First-principles data

compound & symmetry & case & functional & median free path of the heat carriers [nm] & median phonon group velocity (heat-carrying modes) [km s⁻¹] & median relaxation time of heat-carrying phonons [ps] \\
\hline
FeZr$_{6}$Cl$_{14}$ & Cmce & evaluated at temperature T = 600 K & r2SCAN+rVV10 & 26 & 1.9 & 12 \\
ZnInAsTe & R3m & evaluated at temperature T = 600 K & r2SCAN+rVV10 & 88 & 2.1 & 44 \\
Mn2PtSe6 & C2/m & at 300 K & r2SCAN+rVV10 & 79 & 2.1 & 33 \\
MnSeS & R3m & evaluated at temperature T = 300 K & r2SCAN+rVV10 & 77 & 2.8 & 21 \\
P2Se & P21/m & at 300 K & r2SCAN+rVV10 & 38 & 2.5 & 13 \\
Sr$_{2}$Si$_{5}$N$_{8}$ & Pmn2$_{1}$ & evaluated at temperature T = 600 K & r2SCAN & 1.7 & 2.6 & 0.71 \\
CoInTeO6 & P312 & at 600 K & r2SCAN+U & 35 & 3.4 & 9.2 \\
Bi2SeS2 & R-3m & at 300 K & r2SCAN+rVV10 & 32 & 1.6 & 17 \\
Sr$_{5}$TeSe$_{4}$ & I4/m & evaluated at temperature T = 600 K & r2SCAN+rVV10 & 16 & 2.1 & 7.2 \\
Ho$_{3}$ScO$_{6}$ & R$\bar{3}$ & evaluated at temperature T = 300 K & r2SCAN & 140 & 2.9 & 40 \\
Al$_{2}$BiO$_{8}$Sb & Cmmm, #65 & at 300 kelvin & r2SCAN & 78 & 3.7 & 18 \\
Ca$_{3}$LaRhO$_{6}$ & R$\bar{3}$c & evaluated at temperature T = 300 K & r2SCAN & 4.8 & 2.2 & 2.2 \\
Ag$_{2}$ZnGeTe$_{4}$ & I$\bar{4}$ & evaluated at temperature T = 300 K & r2SCAN+rVV10 & 42 & 1.6 & 25 \\
Ba$_{5}$B$_{4}$TeO$_{14}$ & P4/mnc & evaluated at temperature T = 300 K & r2SCAN & 5.5 & 2.0 & 2.7 \\
Ga2TaSbO8 & Cmmm & at 300 K & r2SCAN & 31 & 3.4 & 8.1 \\
Ba2MgB6O12 & R-3 & at 300 K & r2SCAN & 29 & 3.1 & 7.0 \\